Simulation summary

RhPt6Cu2 (space group P42/mnm)
functional: r2SCAN
n(Rh 4d) per atom summed over filled states: 8.2
rhodium 4d band centre (filled states only, Fermi level at zero): -2.66 eV
n(Pt 5d) per atom summed over filled states: 8.9
platinum 5d band centre (filled states only, Fermi level at zero): -3.48 eV
n(Cu 3d) per atom summed over filled states: 9.7
copper 3d band centre (filled states only, Fermi level at zero): -2.34 eV